Calculated properties

With HSE06, we obtain for Cu vacancy in La3Cu3Sb4 (I-43d) an E(-/0) - E$_{VBM}$ of 0.02 eV and an E$_{CBM}$ - E(-/0) of 0.51 eV.